Computed values

r2SCAN+rVV10 predicts that rhombohedral La4Ti3O12(10-14) with a CsCl-type PrMg(100) overlayer, fit 2 has a minimum interfacial distance of 2.40 Å and a dipole-induced potential shift at the interface of 0.522 eV.
r2SCAN+rVV10 gives rhombohedral InSe(0001) with a cubic C(110) overlayer a minimum interfacial distance of 3.11 Å.
r2SCAN+rVV10 gives rhombohedral ZnPtF6(01-12) with a rhombohedral Bi(01-12) overlayer a minimum interfacial distance of 2.63 Å and a dipole-induced potential shift at the interface of -2.57 eV.
r2SCAN+rVV10 predicts that tetragonal SnO(001) with a tetragonal Cr5B3(001) overlayer has a minimum interfacial distance of 2.61 Å and a dipole-induced potential shift at the interface of 1.05 eV.
r2SCAN+rVV10 predicts that monoclinic HfO2(10-1) with a hexagonal C(0001) overlayer has a minimum interfacial distance of 2.72 Å and a dipole-induced potential shift at the interface of -0.54 eV.
r2SCAN+rVV10 gives orthorhombic GdAlO3(100) with a body-centered cubic W(110) overlayer a minimum interfacial distance of 2.00 Å and a dipole-induced potential shift at the interface of 1.22 eV.
r2SCAN+rVV10 predicts that orthorhombic AlGaN2(100) [wurtzite (11-20)] with a tetragonal Ta5Si3(101) overlayer has a minimum interfacial distance of 2.09 Å and a dipole-induced potential shift at the interface of -0.23 eV.
r2SCAN+rVV10 predicts that Pnma TiSi(110) on I-42d AgGaTe2(110) has a minimum interfacial distance of 2.51 Å and a dipole-induced potential shift at the interface of -0.54 eV.
r2SCAN+rVV10 gives hexagonal InGaO3(0001) with a cubic Co2MnSi(111) overlayer a minimum interfacial distance of 1.83 Å and a dipole-induced potential shift at the interface of -0.86 eV.
r2SCAN+rVV10 predicts that cubic antiperovskite Ca3PN(100) with a cubic LaSe(100) overlayer has a minimum interfacial distance of 2.25 Å and a dipole-induced potential shift at the interface of 0.74 eV.
r2SCAN+rVV10 gives P42/mnm RuO2(100) on P21/c Ba2TiO4(10-1) a minimum interfacial distance of 1.87 Å and a dipole-induced potential shift at the interface of 2.07 eV.
r2SCAN+rVV10 predicts that wurtzite-stannite Cu2CdSiSe4(010) with a bct In(001) overlayer has a minimum interfacial distance of 2.67 Å and a dipole-induced potential shift at the interface of -0.323 eV.
r2SCAN+rVV10 predicts that tetragonal SnO(001) with a face-centered cubic Au(100) overlayer has a minimum interfacial distance of 2.58 Å and a dipole-induced potential shift at the interface of 1.23 eV.
r2SCAN+rVV10 gives cubic GaP(100) with a tetragonal ZnGeP2(100) overlayer, fit 2 a minimum distance across the interface of 2.31 Å.
r2SCAN+rVV10 predicts that P63/mmc Tb(0001) on Immm Sr2PdO3(001) has a minimum interfacial distance of 2.13 Å and a dipole-induced potential shift at the interface of 0.66 eV.
r2SCAN+rVV10 predicts that cubic LiCl(100) with a cubic HoTl(110) overlayer has a minimum interfacial distance of 2.80 Å and a dipole-induced potential shift at the interface of 1.17 eV.
r2SCAN+rVV10 gives tetragonal Ga2AsP(100) [zincblende (110)] with a SiO2(100) [P4_12_12] overlayer a minimum interfacial distance of 1.66 Å.
r2SCAN+rVV10 gives double perovskite Ca3WO6(010) with a cubic Nb3Sn(100) overlayer a minimum interfacial distance of 2.10 Å and a dipole-induced potential shift at the interface of 0.50 eV.
r2SCAN+rVV10 gives Im-3m V(100) on I4/mmm Sr4As2O(001) a minimum interfacial distance of 2.64 Å and a dipole-induced potential shift at the interface of 1.74 eV.
r2SCAN+rVV10 gives rhombohedral RbNdSe2(0001) with a hexagonal MoC(10-11) overlayer a minimum interfacial distance of 3.52 Å and a dipole-induced potential shift at the interface of 1.94 eV.
r2SCAN+rVV10 gives rhombohedral CaCN2(01-12) with a ζ-Fe2N-type W2C(010) overlayer a minimum interfacial distance of 2.12 Å and a dipole-induced potential shift at the interface of 1.69 eV.
r2SCAN+rVV10 predicts that monoclinic Bi2O3(010) with a trigonal Te(10-10) overlayer has a minimum interfacial distance of 2.33 Å and a dipole-induced potential shift at the interface of 0.61 eV.
r2SCAN+rVV10 gives tetragonal ThOS(001) with a rutile-type IrO2(110) overlayer a minimum interfacial distance of 2.35 Å and a dipole-induced potential shift at the interface of 0.21 eV.
r2SCAN+rVV10 gives tetragonal Bi2O2Te(112) with a CuAu-type NbIr(101) overlayer a minimum interfacial distance of 1.92 Å.